Calculated properties

YTlSTe [R3m] | PET-MAD-S 1.6 (machine-learned potential) | unit-cell volume (hexagonal axes): 370.7 Å³ | number of atoms in the cell: 12 | volume per atom: 30.90 Å³